compound & space group & method & remark & result \\
\hline
Ba$_7$LaRh$_3$ & R3m & r²SCAN+rVV10 & metallic, and in good metals electrons carry most of the heat & K/G 2.02; longitudinal sound velocity 2.17 km/s; transverse sound velocity 1.18 km/s; mean acoustic wave velocity 1.32 km/s; Debye temperature (Θ$_D$) 111 K; minimal lattice thermal conductivity (k$_{min}$) 0.20 W/m·K \\
PrCoB & P4/nmm & r²SCAN+DMFT at 600 K with a fixed double counting, paramagnetic & 4f levels left out; 4f moments left out & E$_g$ (DMFT, paramagnetic) 0.0 eV; DMFT mass enhancement 1.04; DMFT instantaneous local magnetic moment 1.385 Bohr magnetons; DMFT local moment m$_{loc}$ on long timescales 0.05 Bohr magnetons \\